ZrTi2GeO8 [Cm, no. 8] | rigid-ion Morse (force field) | unit cell volume: 284.8 Å³ | number of atoms in the cell: 24
TaRu2Pt [I-4m2, no. 119] | MACE-MPA-0 (machine-learned potential) | unit cell volume (Z = 2): 121.5 Å³ | volume per atom: 15.19 Å³
WSeS [P-3m1, no. 164] | r2SCAN+D3(BJ) | unit-cell volume: 230.5 Å³ | number of atoms in the cell: 12
PbSbSeSF [C2/m] | HSE06+D3 | volume of the conventional unit cell: 457.2 Å³ | number of atoms in the cell: 20
TiMnFe2Ir2Al2 [P-4m2, no. 115] | GGA-PBEsol | volume of the unit cell (8 atoms): 101.3 Å³ | volume per atom: 12.67 Å³
KCuS [P4/nmm, no. 129] | r²SCAN | volume of the unit cell: 121.8 Å³ | number of atoms in the cell: 6
Ta3Os [Pm-3n, no. 223] | MACE-MPA-0 (machine-learned potential) | cell volume: 134.8 Å³ | number of atoms in the cell: 8
LaRu2Sb2 [P4/nmm] | r²SCAN | conventional cell volume: 216.4 Å³ | number of formula units Z: 2